EuAg5 (P6/mmm) by DFT-r2SCAN -> N(E_F) 0.48 per eV per atom
RuIBr2 (Amm2) by r2SCAN+rVV10 -> N(E_F) 0.34 per eV per atom
La8P3S5 (R-3m) by r2SCAN+rVV10 -> N(E_F) 0.33 per eV per atom
Sc3IrCu (Cmcm) by DFT-r2SCAN -> N(E_F) 0.66 per eV per atom
Ra2BiIrO6 (Fm-3m) by DFT-r2SCAN -> N(E_F) 0.35 per eV per atom
Sr3Co2Ga3 (C2/m) by DFT-r2SCAN -> N(E_F) 0.65 per eV per atom
HfAuSi (C2/m) by DFT-r2SCAN -> N(E_F) 0.34 per eV per atom
Ti6Sn2P (P-62m) by DFT-r2SCAN -> N(E_F) 0.66 per eV per atom
Co6RhPt (P-6m2) by DFT-r2SCAN -> N(E_F) 0.81 per eV per atom
Cu2Al (Cmcm) by DFT-r2SCAN -> N(E_F) 0.26 per eV per atom
MnAsS (P21/c) by DFT-r2SCAN -> N(E_F) 0.32 per eV per atom
Y2Te5 (Cmcm) by r2SCAN+rVV10 -> N(E_F) 0.16 per eV per atom